formula, symmetry, functional, ΔE for F2 release [eV per molecule], first-step weight loss due to F2 release [%]
RbNaPbF6, P312, DFT (r2SCAN), 3.72, 4.4
PbGeF8, #65, DFT (r2SCAN), 1.46, 8.8
PdGeF8, #44, DFT (r2SCAN), 1.76, 5.7
AgZrF6, P-1, DFT (r2SCAN), 2.90, 6.1